Computed values

Q: What does DFT (PBE) give for TaOsB (space group Pmma)?
A: The ΔEf is -0.54 eV per atom.

Task: estimate the r2SCAN+rVV10, an upper bound result for TlCl3 (space group C2/m, monoclinic).
Answer: polar well depth 0.0 meV/atom and barrier height ΔE for switching the polarization from +P to −P 0.0 meV/atom

Task: estimate the r2SCAN+rVV10 result for Li5Sb4 (space group Immm, orthorhombic).
Answer: α_sol (flat surface) 35 %, plasmonic quality factor −ε1/ε2 at 555 nm 0.84, reflectance (555 nm) 58 % and difference in %R between polarizations (λ = 555 nm) 85 points

Task: estimate the r2SCAN+rVV10 result for Tl2BaHgI6 (space group P21/m).
Answer: theoretical density 6.27 g/cm3, formation energy with respect to competing phases 39 meV/atom and crystal binding energy relative to isolated atoms 2.63 eV per atom

Q: What does HSE06 hybrid DFT give for SrSiB2O6 (space group P1, triclinic)?
A: The calculated bandgap is 7.32 eV.

Q: What does r2SCAN meta-GGA give for ZrCuAgSe3 (space group Pmma, orthorhombic)?
A: The theoretical density is 6.15 g/cm3, the formation energy with respect to competing phases is 34 meV/atom and the crystal binding energy relative to isolated atoms is 4.18 eV per atom.

Task: estimate the AM05 result for AlSc2N3 (space group P3m1, trigonal).
Answer: average volume per atom 13.0 Å³/atom

Task: estimate the PET-OMAD-S (machine-learned potential) result for half-Heusler PdScSb (space group F-43m, cubic) (at a pressure of 3 GPa).
Answer: mean phonon thermal conductivity κph at a temperature of 300 K 14.75 W/mK and average κL at 300 K (isotopically pure) 15.06 W/mK

Q: What does r2SCAN meta-GGA give for Ga (space group Cmcm, orthorhombic)?
A: The theoretical density is 6.39 g/cm3, the crystal binding energy relative to isolated atoms is 2.76 eV per atom and the density of states at the Fermi level is 0.307 per eV per atom.
In experiments on Ga (Cmce), the cohesive energy is 2.82 eV per atom (sublimation energy). In experiments on Ga (alpha (A11), Cmce), the density is 5.91 g/cm³.

Task: estimate the optB88-vdW result for MoNi (space group Pm-3m, cubic) (constrained to the WMo lattice).
Answer: net magnetic moment μ 0.00 μB/atom

Q: What does r2SCAN, from the optical spectrum give for Cu4BaRaAs4 (space group Cmmm, orthorhombic)?
A: The free-carrier plasma energy is 4.28 eV.

Task: estimate the r2SCAN+rVV10 result for PbMg2I6 (space group P-31m).
Answer: theoretical density 5.01 g/cm3, formation energy with respect to competing phases 15 meV/atom and crystal binding energy relative to isolated atoms 2.76 eV per atom